Computed values

Compound	Symmetry	Case	Functional	Remark	Valence band maximum below the vacuum level [eV]
CaCu₂O₄	Pmna	(010) face, top layer a half layer of O, then Cu, from the bulk band edges	HSE06	-	9.73
HgSnS	P21/m	(010) surface, 6.0 Å film	r2SCAN	doubtful	5.02
SrCaSn	Pnma	(100) surface, ending in Sr over Ca, from the bulk band edges	HSE06	-	2.37
Mg₂CdZn₂Se₅	Imm2	(100) face, top layer Mg₂CdZn₂Se₅, then Mg₂CdZn₂Se₅, from the bulk band edges	r2SCAN+rVV10	-	5.91
BaSrMgAsP	Cmc21	(100) surface, ending in BaSrMgAsP over BaSrMgAsP, from the bulk band edges	r2SCAN+rVV10	-	3.71
PKU-5 (Al4B6O15)	-	(10-10) surface, ending in 2 O over B3O3 (out of B4O4), Al, B, O, 2 O (out of BO2) and O, from the bulk band edges	HSE06	-	8.80
AgPb4O4Cl	P4/n	(101) surface, ending in Pb over OCl and AgPb, from the bulk band edges	r2SCAN+rVV10	-	5.68
ZrO₂	I4/mmm	(110) face	r2SCAN	-	6.68
MgBe₈C₃N₂	P-3m1	(01-12) face	r2SCAN	-	3.34
Sr2MgWO6	Fm-3m	(100) surface, ending in Sr2O2 over MgWO4, from the bulk band edges	r2SCAN	-	4.91
NiIn2S4	Imma	(110) surface, ending in half a plane of In over S, from the bulk band edges	HSE06	-	5.87
Be2Ge2AsP3	C2	(001) surface, ending in half a plane of As over Be, from the bulk band edges	r2SCAN	-	4.85
Zn₅Al₂S₈	I-4m2	(100) face	r2SCAN+rVV10	-	6.28
NH₄V(NH₃)O(PO₄)	P2₁	(100) face, top layer H, then H and H, from the bulk band edges	HSE06	-	5.59
SnGeF6	Fm-3m	(100) surface, ending in F over SnGeF4, from the bulk band edges	r2SCAN	-	8.09
SrZnTeO₅	C2/c	(110) face, top layer SrO, then Zn, from the bulk band edges	HSE06	-	6.76
ScCrO₂	P2/c	(11-1) face	r2SCAN	-	3.59
double perovskite La₂MgGeO₆	-	(11-20) face, top layer O, then O and O, from the bulk band edges	r2SCAN	-	6.65
La₂ZnFeO₆	C2/m	(111) face	r2SCAN	-	5.49
Sr₂ZnPAs	Cmc2₁	(100) face, 8.4 Å thick	r2SCAN	-	3.23
ScSb3Te6	R-3m	(0001) surface	r2SCAN+rVV10	-	5.35
HfZrO₄	Cmmm	(110) face, top layer O, then Hf, from the bulk band edges	r2SCAN	-	7.94
olivine LiMgAsO₄	-	(010) face, top layer a half layer of Li, then O, from the bulk band edges	r2SCAN	-	7.37
SrVF₆	P-1	(1-10) face, top layer F, then F and F, from the bulk band edges	r2SCAN+U	-	7.48
BaTeS₃	Pnma	(100) face, top layer Te, then 3 S, from the bulk band edges	HSE06	-	5.28
SbO(AsO₄)	P2₁2₁2₁	(011) face, top layer O, then O, As and O, from the bulk band edges	r2SCAN	-	8.88
pinchite (Hg₅O₄Cl₂)	-	(130) face, top layer Cl, then HgO₂, from the bulk band edges	HSE06	-	7.06
Ba₄SSe₃	R-3m	(11-20) face, 11.5 Å thick	HSE06	-	4.27
Cd₃SeS₂	Fdd2	(132) face, top layer Cd₃SeS₂, then Cd₃SeS₂, from the bulk band edges	r2SCAN+rVV10	-	6.19
Cs₃MnO₃	P-1	(001) face, top layer O, then Cs, from the bulk band edges	r2SCAN+U	The ionisation energy lies outside the usual range, so it may be wrong	1.59
SiTe	C2	free-standing 2D crystal, 3-layer-thick film	vdW-DF-cx	-	4.21
CuIrS₂	R-3m	(11-20) face, 14.3 Å thick	rev-vdW-DF2	-	5.33